DFT results

When Al5In(110) (P4/mmm) (6.3 Å thick film) is calculated with r2SCAN+rVV10 (remark: doubtful), the work function is 4.5 eV.